Computed values

At the r²SCAN level, LiPd (P-6m2) shows a bulk modulus K of 88 GPa.
At the PET-OMAD-S (machine-learned potential) level, CdS3Te2Zn4 (R3m) (remark: without LO-TO splitting) shows a highest Γ-point phonon frequency of 325 cm-1.
At the r²SCAN+rVV10 level, Ba2InSb2 (Cmc21) shows a Re(ε) at 633 nm of 10 and a dielectric loss factor ε″ at 633 nm wavelength of 7.2.
At the r²SCAN + spin-orbit coupling level, CoGaIrY2 (Imm2) shows an orbital magnetic moment of yttrium with spins along the b axis of -0.002 μB, an orbital magnetic moment of cobalt with spins along the b axis of 0.094 μB, an orbital contribution to the Y magnetic moment with spins oriented along the c axis of -0.003 μB and an orbital contribution to the Co magnetic moment with spins oriented along the c axis of 0.070 μB.
According to r²SCAN, the (001) facet of Be2GeP4Sn (I-4) (a half-occupied layer of BeSn termination above 2 P, from the bulk band edges) has a surface electron affinity (EA) of 3.44 eV.
At the r²SCAN level, NiPt5 (Cmmm) shows a bulk resistivity times mean free path along the axis where the product is largest of 9.10 ×10⁻¹⁶ Ω m² and a transport spin polarisation of 2 %.
According to r²SCAN, Sr2AlSbO5 (Pna21) has a density ρ of 4.79 g/cm³, a formation energy with respect to competing phases of 71 meV/atom and a cohesive energy of 5.37 eV atom⁻¹.
According to r²SCAN, RuSiV2 (Ama2) has a bulk modulus K of 246 GPa.
At the r²SCAN with HSE06 band edges level, F on O's site in ErMoO4Cl (C2/m) (site 8j at 0.2 0.31 0.15, in the growth that favours it most) shows an E_f(q = +1, EF = E_VBM) of -1.06 eV and an E_f(q = 0, EF = E_VBM) of 1.58 eV.
According to HSE, C8H10Cd2N4O10S (P-1) has a calculated smallest direct gap of 5.23 eV and a calculated band gap with SOC of 5.19 eV.
At the r²SCAN level, Co8Mg3Mn (R3m) shows a magnetic moment per atom of 1.44 μB/atom.
According to GGA-PBEsol, Ga2Mg3N8P2Zn (P1) has a hole eff. mass (directional harmonic avg.) of 1.296 mₑ.
According to r²SCAN, CaO8PbV2 (I-4m2) has an average volume per atom of 13.1 Å³ per atom.
According to r²SCAN+U, Mn3CrO6 (P1) has an average atomic basin volume of manganese from Bader analysis of 8.2 Å³, an average atomic basin volume of chromium from Bader analysis of 7.6 Å³ and an average atomic basin volume of oxygen from Bader analysis of 11.6 Å³.
According to r²SCAN with HSE06 band edges, V_La in lanthanum oxyselenide (P-3m1) has an emission FWHM at 300 K for electron capture in charge state +1 of 0.58 eV.
At the r²SCAN level, AgAuS3Te (P21/m) shows a 44 component of the elastic stiffness tensor in Voigt notation of 18.4 GPa, a 55 component of the elastic stiffness tensor in Voigt notation of 12.3 GPa, a 66 component of the elastic stiffness tensor in Voigt notation of 24.0 GPa, a 15 component of the elastic stiffness tensor in Voigt notation of 4.2 GPa, a 25 component of the elastic stiffness tensor in Voigt notation of 3.5 GPa and a 35 component of the elastic stiffness tensor in Voigt notation of 12.3 GPa.